Calculations on NbZrGe [I4/mmm] with the RPA on formation and cohesion (on r2SCAN's orbitals) yield a RPA atomization energy per atom of 6.36 eV per atom.